SG4 run on InAu2SbBi2, slab cut parallel to the (11-20) plane, about 9 Å thick (on the ordered crystal's own axes), with Ag for the outermost In finished: work function φ = 4.08 eV
DFT (r2SCAN) run on C15 CaPt2 (Fd-3m), (100) surface finished: work function φ = 3.49 eV